First-principles data

Task: estimate the DFT-PBEsol result for zinc-blende cadmium telluride (+0.8% [110] uniaxial strain).
Answer: shear modulus (Hill average) 14.08 GPa, Young's modulus (Hill average) 37.88 GPa, energy relative to the unstrained cell 0.237 meV/atom, uniaxial stress, positive in tension 0.313 GPa and Poisson's ratio (Hill average) 0.346
Experiment gives unstrained CdTe (F-43m) a shear modulus of 14.2 GPa and a Young's modulus of 36.5 GPa (polycrystal, 298 K, hot-pressed Irtran). Experiment gives unstrained CdTe (zincblende, F-43m) a Poisson's ratio of 0.41.

Task: estimate the DFT-PBEsol result for HgZnSe2 (P3m1).
Answer: shear modulus (Hill average) 18.91 GPa, Young's modulus (Hill average) 50.97 GPa, elastic constant C11 77.35 GPa, elastic constant C12 43.79 GPa, elastic constant C13 38.92 GPa and elastic constant C33 106.6 GPa

Task: estimate the MACE-MPA-0 (machine-learned potential) result for orthorhombic GaIn3As3Sb (Pmm2, No. 25).
Answer: shear modulus (Hill average) 20.85 GPa, Young's modulus (Hill average) 54.85 GPa, Poisson's ratio (Hill average) 0.315, Vickers hardness (empirical estimate) 3.148 GPa, longitudinal speed of sound in a polycrystal 3.817 km/s and transverse speed of sound in a polycrystal 1.982 km/s

Q: What does PET-OMAD-S (machine-learned potential) give for cubic Ti3Pt (Pm-3n, No. 223)?
A: The shear modulus (Hill average) is 74.33 GPa, the Young's modulus (Hill average) is 191.6 GPa, the elastic constant C11 is 247.3 GPa, the elastic constant C12 is 103.1 GPa, the elastic constant C44 is 75.86 GPa and the Poisson's ratio (Hill average) is 0.289.

Q: What does PET-OMAD-S (machine-learned potential) give for triclinic ZnCdHg10Te12 (P1, No. 1)?
A: The shear modulus (Hill average) is 13.19 GPa, the Young's modulus (Hill average) is 34.69 GPa, the highest zone-centre vibration of the computed cell is 199.4 cm⁻¹, the energy of mixing from CdHg5Te6 and ZnHg5Te6 in the P1 structure is 0.540 meV/atom, the Poisson's ratio (Hill average) is 0.316 and the longitudinal speed of sound in a polycrystal is 2.373 km/s.

Q: What does DFT-PBEsol give for B1 cesium bromide?
A: The shear modulus (Hill average) is 5.68 GPa, the Young's modulus (Hill average) is 14.81 GPa, the elastic constant C11 is 30.06 GPa, the elastic constant C12 is 3.81 GPa and the elastic constant C44 is 2.99 GPa.
Experimentally, CsBr (Pm-3m) has a Young's modulus of 22.2 GPa (polycrystal, 300 K, Hill average computed from single-crystal elastic constants). Experimentally, CsBr (cubic, Pm-3m) has a shear modulus of 8.8 GPa (polycrystal, 293 K).

Task: estimate the SevenNet-0 (machine-learned potential) result for Nb2C (P-3m1).
Answer: shear modulus (Hill average) 60.22 GPa, Young's modulus (Hill average) 165.0 GPa, elastic constant C11 322.2 GPa, elastic constant C12 150.7 GPa, elastic constant C13 159.9 GPa and elastic constant C33 323.5 GPa

Task: estimate the DFT-PBEsol result for hexagonal-diamond germanium (P63/mmc, No. 194).
Answer: shear modulus (Hill average) 45.90 GPa, Young's modulus (Hill average) 111.7 GPa, elastic constant C11 133.5 GPa, elastic constant C12 36.79 GPa, elastic constant C13 25.07 GPa and elastic constant C33 150.4 GPa
In experiments on Ge (Fd-3m), the shear modulus is 54.8 GPa and the Young's modulus is 141 GPa (orientation average).

Q: What does PET-MAD-S 1.6 (machine-learned potential) give for Cu3AsS4 (I-42m)?
A: The shear modulus (Hill average) is 32.55 GPa, the Young's modulus (Hill average) is 85.92 GPa, the elastic constant C11 is 105.2 GPa, the elastic constant C12 is 66.44 GPa, the elastic constant C13 is 66.88 GPa and the elastic constant C33 is 105.2 GPa.
As measured, Cu3AsS4 (phase not stated) has a shear modulus of 47.5 GPa (298 K, ultrasound) and a Young's modulus of 132 GPa (298 K).

Q: What does PET-OMAD-S (machine-learned potential) give for IrCu (P-6m2)?
A: The shear modulus (Hill average) is 96.61 GPa, the Young's modulus (Hill average) is 256.8 GPa, the elastic constant C11 is 439.7 GPa, the elastic constant C12 is 207.8 GPa, the elastic constant C13 is 147.7 GPa and the elastic constant C33 is 382.7 GPa.